First-principles data

Task: estimate the rVV10 result for 2H-tungsten(IV) selenide (under +4.5% shear between [11-20] and [0001]) (remark: doubtful: two programs disagree under rVV10).
Answer: lattice thermal conductivity along the c axis at 300 K 1.927 W/(m K)
When unstrained WSe2 (P63/mmc) is measured, the thermal conductivity is 2 W/(m K) (along c, bulk).